DFT results

crystal  symmetry  case  theory  remark  result
calcium vanadium oxide CaV₂O₅  No. 59  -  r2SCAN+U  -  volume per atom 12.5 Å3/atom
TaPd  P4/nmm  -  PET-MAD-S 1.6 (machine-learned potential)  -  volume per atom 16.4 Å3/atom
yttrium ruthenium iridium germanide Y₂RuIrGe₂  No. 26  -  r2SCAN  -  C11 218 GPa; C12 134 GPa; C13 72.7 GPa; C22 189 GPa; C23 96.9 GPa; C33 224 GPa
Ca3AgGa3Ge2  P-62m  -  r2SCAN  -  average Ca Bader charge 1.35 e; average Ag Bader charge -0.83 e; average Ga Bader charge -0.19 e; average Ge Bader charge -1.33 e
Pr3Lu3CrSbTe  P-6  double counting: fixed, bands: r2scan, kelvin: 600  r2SCAN+DMFT at 600 K with a fixed double counting  4f levels left out  smaller of the magnetic-ion shares of the valence and conduction band edge states in DMFT, taken as 0 when no gap exists or a wide band sets it 0.00 %
inverse spinel Co₂NiO₄  No. 74  -  r2SCAN+U  -  compression modulus 212 GPa
4H-BaO₃Rh  -  -  r2SCAN  -  fractional change in magnetic moment per fractional change in volume 0.09; modulus of hydrostatic compression 121 GPa
intermetallic RhPt₂Zn  No. 65  -  r2SCAN  -  elastic shear modulus 101 GPa; E 267 GPa; transverse contraction ratio 0.31; density 16.1 g/cc; modulus of hydrostatic compression 240 GPa; universal elastic anisotropy (A_U) 0.52
Ti2TeS3  Pm  -  r2SCAN+rVV10  -  compression modulus 33 GPa
Bi₃F₉O₆Y₄  No. 7  non-spin-polarized  r2SCAN  -  volume per atom 13.9 Å3/atom
ordered Ba₀.₅Sr₀.₅BiO₃  No. 4  -  r2SCAN  -  average Ba Bader charge 1.59 e; average Sr Bader charge 1.64 e; average Bi Bader charge 2.24 e; average O Bader charge -1.29 e
Ti₂CCl₂/monolayer phosphorene junction  -  -  r2SCAN+rVV10  -  W_ad (unrelaxed) 0.260 J/m2; vertical distance between the monolayer and the surface 3.446 Å; contact work function 4.654 eV; change in E_vac after adding the 2D layer 0.087 eV